Calculated properties

Q: What does PBEsol+DMFT give for rhombohedral hafnium molybdenum nitride Hf3MoN3 in R3m (at p = 3 GPa)?
A: The electronic heat capacity coefficient is 12.404 mJ/(mol K²).

Q: What does PBEsol+DMFT give for Pt2Ni5 in C2/m?
A: The electronic heat capacity coefficient is 73.92 mJ/(mol K²).

Task: estimate the PBEsol+DMFT result for tetragonal La2Pd2PBiO2 in P4mm.
Answer: electronic heat capacity coefficient 8.656 mJ/(mol K²)

Task: estimate the r2SCAN+rVV10 result for amorphous (SiO2)0.75(CaO)0.25 (remark: a learned potential made the glass).
Answer: vibrational entropy S_vib at 300 K 1.86 k_B per atom and zero point energy E_ZP 95.6 meV/atom

Q: What does r2SCAN meta-GGA give for tetragonal Mg-Cu-In compound Mg5CuIn4 in P4/mmm?
A: The ΔE_hull is 22 meV/atom, the E_coh per atom is 2.32 eV per atom, the DOS at the Fermi level is 0.37 per eV per atom, the band value of the electronic specific heat coefficient is 8.7 mJ/(mol K²) and the mass per unit volume is 5.05 g cm⁻³.

Task: estimate the r2SCAN meta-GGA result for AlCrS3 in Pnma.
Answer: entropy of lattice vibrations at 50 K 6.5 J/(mol K), entropy of lattice vibrations at 100 K 27.0 J/(mol K), entropy of lattice vibrations at 200 K 75.0 J/(mol K), entropy of lattice vibrations at 298 K 114.5 J/(mol K), entropy of lattice vibrations at 600 K 194.5 J/(mol K) and entropy of lattice vibrations at 1000 K 256.5 J/(mol K)

Q: What does r2SCAN+U+rVV10 give for AgCuBr3 in C2/c?
A: The ΔE_hull is 50 meV/atom, the DOS at the Fermi level is 0.97 per eV per atom, the band value of the electronic specific heat coefficient is 11.45 mJ/(mol K²) and the mass per unit volume is 5.41 g cm⁻³.

Task: estimate the r2SCAN meta-GGA result for orthorhombic nickel ruthenium silicide NiRuSi in Pnma.
Answer: ΔE_hull 81 meV/atom, E_coh per atom 5.65 eV per atom, DOS at the Fermi level 0.68 per eV per atom, band value of the electronic specific heat coefficient 4.80 mJ/(mol K²) and mass per unit volume 8.75 g cm⁻³

Q: What does r2SCAN meta-GGA give for monoclinic La-Pd-Au-Sn compound LaPdAuSn2 in P2_1/m?
A: The ΔE_hull is 34 meV/atom, the E_coh per atom is 4.35 eV per atom, the DOS at the Fermi level is 0.44 per eV per atom, the band value of the electronic specific heat coefficient is 5.15 mJ/(mol K²), the mass per unit volume is 9.51 g cm⁻³ and the formation energy E_f calculated with spin–orbit coupling (SOC) is -0.766 eV per atom.

Task: estimate the r2SCAN meta-GGA result for orthorhombic Mn-Ga compound Mn5Ga3 in Cmmm.
Answer: ΔE_hull 25 meV/atom, E_coh per atom 3.26 eV per atom, DOS at the Fermi level 0.58 per eV per atom, band value of the electronic specific heat coefficient 10.96 mJ/(mol K²) and mass per unit volume 7.10 g cm⁻³

Q: What does PBEsol+DMFT give for VSn2 in P6222?
A: The electronic heat capacity coefficient is 16.149 mJ/(mol K²).

Q: What does r2SCAN+rVV10 give for orthorhombic rubidium strontium tin selenide RbSrSnSe3 in Cmcm?
A: The ΔE_hull is 62 meV/atom, the E_coh per atom is 3.74 eV per atom, the DOS at the Fermi level is 0.08 per eV per atom, the band value of the electronic specific heat coefficient is 1.08 mJ/(mol K²), the mass per unit volume is 4.29 g cm⁻³ and the formation energy E_f calculated with spin–orbit coupling (SOC) is -1.345 eV per atom.

Task: estimate the r2SCAN+rVV10 result for orthorhombic yttrium bismuth antimonide Y5Bi2Sb2 in Cmce.
Answer: ΔE_hull 45 meV/atom, E_coh per atom 4.71 eV per atom, DOS at the Fermi level 0.52 per eV per atom, band value of the electronic specific heat coefficient 11.07 mJ/(mol K²), mass per unit volume 7.08 g cm⁻³ and formation energy E_f calculated with spin–orbit coupling (SOC) -1.101 eV per atom

Q: What does r2SCAN meta-GGA give for monoclinic ZnH2C4O4 in C2/c?
A: The constant-volume heat capacity at 50 K is 33 J/(mol K), the constant-volume heat capacity at 100 K is 68 J/(mol K), the constant-volume heat capacity at 200 K is 108 J/(mol K), the constant-volume heat capacity at 298 K is 138 J/(mol K), the constant-volume heat capacity at 600 K is 198 J/(mol K) and the constant-volume heat capacity at 1000 K is 233 J/(mol K).

Task: estimate the r2SCAN meta-GGA result for cubic Sc-Cu-In compound Sc12Cu6In in Im-3.
Answer: ΔE_hull 31 meV/atom, E_coh per atom 4.13 eV per atom, DOS at the Fermi level 0.45 per eV per atom, band value of the electronic specific heat coefficient 20.1 mJ/(mol K²) and mass per unit volume 4.49 g cm⁻³

Q: What does r2SCAN meta-GGA give for orthorhombic tantalum hydride TaH in Cccm?
A: The frequency of the lowest Γ-point optical mode (negative values denote imaginary frequencies) is 118.6 cm-1, the orientation-averaged linear thermal expansion coefficient α_L(300 K) is 5.075 ×10⁻⁶ K⁻¹, the Grüneisen γ(300 K) is 1.527, the constant-pressure heat capacity at 300 K is 26.34 J/(mol K) and the entropy at 298.15 K is 38.10 J/(mol K).